Calculated properties

A-site-ordered perovskite LaCu3Ru4O12 was studied in r2SCAN meta-GGA, where its cell volume equals 417.2 Å³ and its number of formula units Z equals 2.
Within SevenNet-l3i5 (machine-learned potential), Cu2AlGaO4 (P-31m) is found to have a conventional cell volume of 258.2 Å³, a number of formula units Z of 3 and a volume per atom of 10.76 Å³.
Sc6Ti2O13 (Amm2) was studied in r2SCAN meta-GGA, where its conventional cell volume equals 533.4 Å³ and its number of atoms in the cell equals 42.
PdAuSn2 (P-3m1) was studied in r2SCAN meta-GGA, where its unit cell volume equals 85.24 Å³, its number of formula units Z equals 1 and its volume per atom equals 21.31 Å³.
Within r2SCAN+rVV10, TlAuH2Cl8 (P-1) is found to have a cell volume of 295.7 Å³ and a number of atoms in the cell of 12.
Within r2SCAN, at 300 K with vibrations, CuSe3Br (Pmna) is found to have a conventional cell volume (20 atoms) of 540.4 Å³.
δ-HAlO2 (Pmn2_1) was studied in PET-OMAD-S (machine-learned potential), where its unit-cell volume (8 atoms) equals 56.10 Å³.
Ga3NPSb (P1) was studied in DFT (PBEsol), where its unit cell volume equals 113.7 Å³, its number of atoms in the cell equals 6 and its volume per atom equals 18.94 Å³.
BN (F-43m) was studied in DFT (PBEsol), where its conventional cell volume equals 46.94 Å³ and its number of atoms in the cell equals 8.
NaSrHfNbO6 (F-43m) was studied in HSE06 hybrid DFT, where its unit-cell volume (Z = 4) equals 520.3 Å³.
Within DFT (PBEsol), cubic Nb3Sn is found to have a unit cell volume of 145.3 Å³ and a number of formula units Z of 2.
KY4Ge5 (Cmcm) was studied in r2SCAN meta-GGA, where its volume of the conventional unit cell equals 969.2 Å³, its number of formula units Z equals 4 and its volume per atom equals 24.23 Å³.
Within DFT (PBEsol), Mn3CuC (R-3m) is found to have a unit-cell volume (hexagonal axes, 15 atoms) of 162.2 Å³ and a volume per atom of 10.82 Å³.
HfZrAuAg (P4mm) was studied in r2SCAN+SOC, where its unit cell volume (Z = 1) equals 78.16 Å³ and its volume per atom equals 19.54 Å³.
Within HSE06 hybrid DFT, NbZn2 (I4/mmm) is found to have a unit-cell volume (6 atoms) of 92.45 Å³ and a volume per atom of 15.41 Å³.
Sb3GaP4 (P3m1) was studied in HSE06 hybrid DFT, where its cell volume equals 255.4 Å³, its number of formula units Z equals 1 and its volume per atom equals 31.93 Å³.